First-principles data

Ga4GeSb2Te (space group I-42m) by r2SCAN+rVV10 shifted to the HSE06 gap => refractive index at 589 nm (across c) 4.86, refractive index at 589 nm (along c) 4.84